First-principles data

r2SCAN meta-GGA gives Ba₂MnS₃ (Cmcm, orthorhombic) a mean-field critical temperature of 183 K, a paramagnetic Curie temperature θp of -219 K, a bandwidth of spin-wave excitations of 21 meV and a spin-wave velocity along the fastest direction of 13 km/s. Experimentally, Ba2MnS3 (K2AgI3 type, Pnma) has a Curie-Weiss temperature of -210 K (Curie-Weiss fit above 300 K, magnetic susceptibility).
r2SCAN meta-GGA predicts that Ag₂ScF₆ (Pnnm, orthorhombic) has a mean-field critical temperature of 161 K, a paramagnetic Curie temperature θp of 161 K and a bandwidth of spin-wave excitations of 342 meV.
r2SCAN+U gives FrMnMo2O8 (C2/m) a mean-field critical temperature of 14 K and a paramagnetic Curie temperature θp of -11 K.
r2SCAN meta-GGA gives Ni4AuGa (C2/m) a mean-field critical temperature of 169 K, a paramagnetic Curie temperature θp of 163 K and a bandwidth of spin-wave excitations of 415 meV.
r2SCAN meta-GGA predicts that C₄H₁₆Fe₃N₄Se₄ (C2/c, monoclinic) has a mean-field critical temperature of 1450 K, a paramagnetic Curie temperature θp of -1400 K, a bandwidth of spin-wave excitations of 188 meV, a spin-wave velocity along the fastest direction of 37 km/s and a slowest magnon speed of 7.6 km/s.
r2SCAN meta-GGA gives KMnSe₂ (P-1, triclinic) (remark: With all its spins parallel, the crystal lies 47 meV per spin above this order in r2SCAN+rVV10, which is far less than in the model. So its spins don't follow the model, and none of these values can be relied on) a mean-field critical temperature of 796 K and a paramagnetic Curie temperature θp of -906 K.
r2SCAN meta-GGA gives TaV₂MoO₆ (R3, rhombohedral) a mean-field critical temperature of 1180 K and a paramagnetic Curie temperature θp of -1000 K.
r2SCAN+U+rVV10 gives Cs₂CdVBr₆ (Fm-3m, cubic) a mean-field critical temperature of 3.0 K, a paramagnetic Curie temperature θp of -9.0 K, a bandwidth of spin-wave excitations of 1.0 meV and a spin-wave velocity along the fastest direction of 0.85 km/s.
r2SCAN meta-GGA predicts that Rb2CoO3 (Cmce) has a mean-field critical temperature of 1040 K, a paramagnetic Curie temperature θp of -1040 K, a bandwidth of spin-wave excitations of 119 meV, a spin-wave velocity along the fastest direction of 53 km/s and a slowest magnon speed of 4.9 km/s.
r2SCAN meta-GGA gives CoZn₃ (I4/mmm, tetragonal) (remark: With all its spins parallel, the crystal lies 2.2 meV per spin above this order in r2SCAN, which is far less than in the model. So its spins don't follow the model, and none of these values can be relied on) a mean-field critical temperature of 682 K and a bandwidth of spin-wave excitations of 409 meV.
r2SCAN+U+rVV10 gives RbCrCl₃ (C2/c, monoclinic) a mean-field critical temperature of 168 K and a paramagnetic Curie temperature θp of -172 K.
r2SCAN+U gives potassium vanadyl phosphate (KVO(PO₄)) (Pna2₁, orthorhombic) a mean-field critical temperature of 52 K, a paramagnetic Curie temperature θp of 52 K and a bandwidth of spin-wave excitations of 53 meV.
r2SCAN meta-GGA gives Cs₂Cd₃ScF₁₂ (R-3m, rhombohedral) a mean-field critical temperature of 151 K and a paramagnetic Curie temperature θp of 150 K.